First-principles data

Crystal	Space group	Case	Theory	Remark	γ_surf [J m⁻²]
WY₄N₄(110) surface	P4/nmm	-	r²SCAN	-	1.37
Cu₂SrSiS₄(100) surface	I4̄2m	15.3 Å thin film	PET-OMat-S (machine-learned potential)	-	0.34
CuPt₃Mn(001) surface	Cmcm	7.7 Å thin film	HSE06	not the ground state; doubtful: it includes the strain energy of another functional's geometry	1.85
NaSbO₂ (sodium antimonite)	C2/c	(010) face	r²SCAN	-	0.12